{"compound": "rhombohedral Li2TiCl6", "space_group": "No. 148", "method": "r2SCAN+D3(BJ)-ATM", "conventional cell volume (hexagonal axes) [Å³]": 570.0, "number of atoms in the cell": 27}
{"compound": "monoclinic Be6Al2O9", "space_group": "No. 8", "method": "r2SCAN+U", "conventional cell volume [Å³]": 276.8, "number of atoms in the cell": 34}
{"compound": "orthorhombic KAg11V4O16", "space_group": "No. 61", "method": "r2SCAN0", "conventional cell volume [Å³]": 1861, "number of formula units Z": 4}
{"compound": "tetragonal Ca4AgAu3Pb8", "space_group": "No. 121", "method": "PBEsol", "conventional cell volume [Å³]": 819.9, "number of atoms in the cell": 32}
{"compound": "trigonal CuPd2In3", "space_group": "No. 164", "method": "r2SCAN", "conventional cell volume [Å³]": 103.1, "number of formula units Z": 1}
{"compound": "tetragonal KScTi2O6", "space_group": "No. 123", "method": "PBEsol", "conventional cell volume [Å³]": 111.8, "number of formula units Z": 1}
{"compound": "Ti5Ta2Si2N10", "space_group": "R-3m", "method": "r2SCAN", "conventional cell volume (hexagonal axes, Z = 3) [Å³]": 576.3, "volume per atom [Å³]": 10.11}
{"compound": "cubic SnSiO4", "space_group": "No. 216", "method": "r2SCAN", "conventional cell volume [Å³]": 534.3, "number of atoms in the cell": 24, "volume per atom [Å³]": 22.26}
{"compound": "tetragonal LiVRuSi", "space_group": "No. 129", "method": "r2SCAN", "conventional cell volume [Å³]": 101.7, "number of formula units Z": 2}
{"compound": "triclinic Cu2C3S3", "space_group": "No. 2", "method": "PET-OMAD-S (machine-learned potential)", "conventional cell volume [Å³]": 228.0, "number of formula units Z": 2}
{"compound": "CsTlSeS2", "space_group": "Cc", "method": "r2SCAN+rVV10", "conventional cell volume (Z = 4) [Å³]": 600.6}
{"compound": "monoclinic CaBe2Sb2", "space_group": "No. 12", "method": "HSE06", "conventional cell volume (10 atoms) [Å³]": 219.6}
{"compound": "Ir5Bi", "space_group": "P-1", "method": "r2SCAN", "conventional cell volume [Å³]": 1315, "number of atoms in the cell": 72, "volume per atom [Å³]": 18.26}
{"compound": "monoclinic Sr2AuN", "space_group": "No. 11", "method": "r2SCAN", "conventional cell volume (8 atoms) [Å³]": 188.2}
{"compound": "cubic Pd6Ag2S", "space_group": "No. 225", "method": "r2SCAN", "conventional cell volume [Å³]": 577.4, "number of atoms in the cell": 36}
{"compound": "monoclinic scandium orthotantalate (ScTaO4)", "space_group": "No. 14", "method": "vdW-DF3-opt1", "conventional cell volume (12 atoms) [Å³]": 141.4}